r2SCAN meta-GGA gives PbCaK2Br6 [R3] a V/N of 36.7 A^3/atom. r2SCAN+rVV10 gives C10H12Br6N4O [Fdd2] a hole mass parallel to the c-axis of 5.8 m_e, a m*_h,b of 9.1 m_e and a hole effective mass along [100] of 31 m_e. TM gives GaRu2Sc3 [P4/mmm] a V/N of 17.0 A^3/atom. HSE06 hybrid DFT gives hexagonal TiBaO3 [P63/mmc] a net spin moment of 0.00 μB/atom. r2SCAN+rVV10 shifted to the HSE06 gap gives HfTl2Cl4F2 [C2/m] a refractive index (589 nm, 44° from c) of 1.90, a n (E ∥ b, λ = 589 nm) of 2.00 and a principal refractive index at 589 nm (33° from a) of 2.05. r2SCAN+rVV10 gives MnRb2S2 [Ibam] (300 K) a median free path ℓ of the phonons that carry heat of 17 nm, a median group speed of heat-conducting phonon modes of 1.8 km/s and a median lifetime of the phonons responsible for heat conduction of 7.7 ps. r2SCAN, from the optical spectrum predicts that Al3Ni2Si [P-4m2] has an intraband plasma frequency of 6.90 eV. HISS gives the neutral Ga self-interstitial (Ga(i)) in Ga4InPSb4 [R3m] (supercell of 30 atoms) a DOS near E_F (about ±0.4 eV) of 0.169 states/eV per atom.